{"compound": "FeGa2Al6", "space_group": "P-62m", "method": "DFT-HSE06", "unit-cell volume (Z = 1) [Å³]": 141.1, "volume per atom [Å³]": 15.68}
{"compound": "TiCoAl", "space_group": "I4mm", "method": "DFT (LDA)", "unit cell volume [Å³]": 76.79, "number of atoms in the cell": 6, "volume per atom [Å³]": 12.80}
{"compound": "4H-zinc sulfide", "space_group": "P6_3mc", "method": "DFT-HSE06", "volume of the conventional unit cell [Å³]": 159.9, "number of formula units Z": 4}
{"compound": "Na4Mn3TaS8", "space_group": "R-3m", "method": "DFT-r2SCAN", "cell volume V (hexagonal axes) [Å³]": 919.2, "number of formula units Z": 3}
{"compound": "Hf2MoC3", "space_group": "C2/m", "method": "BEEF-vdW", "cell volume (Z = 2) [Å³]": 140.9, "volume per atom [Å³]": 11.75}
{"compound": "TaNb2N3", "space_group": "R32", "method": "DFT-r2SCAN", "volume of the conventional unit cell (hexagonal axes, Z = 3) [Å³]": 195.0, "volume per atom [Å³]": 10.83}
{"compound": "borane (BH3)", "space_group": "Pm-3m", "method": "DFT (LDA)", "unit cell volume (4 atoms) [Å³]": 22.55}
{"compound": "CuAlW2O8", "space_group": "C2/c", "method": "DFT-PBEsol", "unit cell volume [Å³]": 498.3, "number of formula units Z": 4}
{"compound": "LiCdInTeSe2", "space_group": "P1", "method": "DFT-r2SCAN", "unit cell volume [Å³]": 350.4, "number of formula units Z": 2}
{"compound": "Cd3Hg2SeTe4", "space_group": "Imm2", "method": "Stillinger-Weber (force field)", "volume of the unit cell [Å³]": 652.5, "number of formula units Z": 2, "volume per atom [Å³]": 32.63}
{"compound": "Mg6Hf2ZrIn3", "space_group": "C2/m", "method": "DFT-r2SCAN", "conventional cell volume [Å³]": 507.4, "number of atoms in the cell": 24}
{"compound": "Ir2Mo4N3", "space_group": "P6_3/mmc", "method": "DFT-r2SCAN", "unit cell volume (18 atoms) [Å³]": 208.6}